LiO (lithium peroxide) in P42/mnm, at 5 GPa by HSE06 hybrid DFT → (V − V0)/V0 -8.415 %
InAl3P4 in P-4m2, at 0.5 GPa by r2SCAN meta-GGA → (V − V0)/V0 -0.578 %
Zr3S2Se4 in R3, at 1 GPa by r2SCAN+D3(BJ) → (V − V0)/V0 -2.951 %